| Crystal | Symmetry | Case | Theory | Result |
|---|---|---|---|---|
| RbLiPdF6 | P312 | - | r2SCAN meta-GGA | electrons per atom (filled shells, Rb 4p) 6.0; band centre from the valence band top (filled shells, Rb 4p) -7.25 eV; electrons per atom (filled shells, Pd 4d) 7.5; band centre from the valence band top (filled shells, Pd 4d) -3.15 eV; electrons per atom (filled shells, F 2p) 5.6; band centre from the valence band top (filled shells, F 2p) -2.42 eV |
| tetragonal intermetallic Ti2CoZn | P4/mmm, no. 123 | - | r2SCAN meta-GGA | elastic constant (C11) 208 GPa; elastic constant (C12) 94.6 GPa; elastic constant (C13) 112 GPa; elastic constant (C33) 182 GPa; elastic constant (C44) 96.5 GPa; elastic constant (C66) 76.8 GPa |
| monoclinic cesium tin mercury telluride (Cs2SnHg2Te4) | C2/m, no. 12 | (010) face, film 9.4 angstroms in thickness | WC | surface electron affinity 3.09 eV |
| orthorhombic potassium sodium gallium phosphide (K2NaGaP2) | Ibam, no. 72 | - | r²SCAN+rVV10 | mean phonon frequency (K) 110 cm-1; mean phonon frequency (Na) 186 cm-1; mean phonon frequency (Ga) 159 cm-1; mean phonon frequency (P) 224 cm-1 |
| tetragonal calcium scandium rhodium germanide (CaSc2Rh4Ge3) | P-4m2, no. 115 | - | r2SCAN meta-GGA | calculated band gap 0.00 eV |
| cubic Be4Na10Si4O17 | P-43m, no. 215 | - | r2SCAN meta-GGA | nearest neighbours (Si–O) 1.59 Å; nearest neighbours (Be–O) 1.63 Å; nearest neighbours (Na–O) 2.27 Å |
| Ag2Ga2Se3S | C2 | - | r2SCAN meta-GGA | hole mass (at 23° from the normal to the bc plane) 0.39 m_e; hole mass (along b) 0.94 m_e; hole mass (at 23° from c) 1.3 m_e |
| orthorhombic RhSbO4 | Imma, no. 74 | - | r2SCAN meta-GGA | energy above hull 146 meV/atom; cohesive energy 4.38 eV/atom; density 5.85 g/cm³; formation energy with spin-orbit coupling -1.154 eV/atom |